Calculated properties

CsMgBr3 (P63/mmc) / PBEsol / unit-cell volume (10 atoms): 319.7 Å³